First-principles data

[PET-MAD-S 1.6 (machine-learned potential)] cubic Laves phase LaRh2, at the lattice parameters of LaPt2: Hill-averaged shear modulus GH = 35.48 GPa, polycrystalline Young's modulus (Hill) = 95.35 GPa, elastic tensor component C11 = 132.4 GPa, elastic tensor component C12 = 86.43 GPa, elastic tensor component C44 = 47.49 GPa, VRH Poisson's ratio = 0.344
[rVV10] MoWTe4 [P-6m2]: theoretical band gap = 0.72 eV
[r2SCAN+rVV10] Hf3HgN (hafnium mercury nitride) [Cmcm]: current spin polarisation (positive for majority spin) = 0.0 %, rms Fermi velocity = 4.25 10⁵ m/s, smallest principal plasma frequency = 2.47 eV, product of bulk resistivity and electron mean free path = 16.0 10⁻¹⁶ Ω m², ρ × λ (best axis) = 9.1 10⁻¹⁶ Ω m², worst-axis ρλ product = 34.9 10⁻¹⁶ Ω m²
[PET-OMAD-S (machine-learned potential)] Ge2Si [I41/amd]: V/N = 21.7 Å³ per atom
[DFT (r2SCAN)] intermetallic VRuPt [I41/amd]: modulus of elasticity in shear = 142 GPa, elastic modulus = 360 GPa
[r2SCAN+D3(BJ)-ATM+SOC] beta-InSe [P63/mmc], sheet, 3 layers: cleavage energy = 0.22 J m⁻²
[DFT-LDA] AgCuRu [P3m1]: ρλ perpendicular to the c-axis = 5.619 10⁻¹⁶ Ω m², ρ0λ along c = 10.13 10⁻¹⁶ Ω m²
[DFT (r2SCAN)] LuCdB (lutetium cadmium boride) [P-3m1]: modulus of elasticity in shear = 47 GPa, elastic modulus = 119 GPa
[DFT (PBEsol)] intermetallic Li2NiGa [F-43m]: heat of formation = -0.28 eV/atom
[DFT (r2SCAN)] Cs3Cr3Bi7Sb2 [P1]: maximum local magnetic moment = 3.23 μB, magnetic polarization J = 0.00 T, magnitude of the spin polarisation P at the Fermi energy = 0.0 %
[DFT (r2SCAN)] intermetallic NiRu2Al3 [P-3m1] (remark: doubtful: it includes the strain energy of another functional's geometry): energy relative to the composition-weighted average of RuAl and NiAl in their Pm-3m forms = -74.01 meV atom⁻¹
[DFT (r2SCAN)] Rb6Cd8O11 (rubidium cadmium oxide) [C2/c]: crystallographic density Dx = 5.38 g/cm^3, E_compound − E_competing phases = 37 meV atom⁻¹, energy of cohesion = 2.99 eV/atom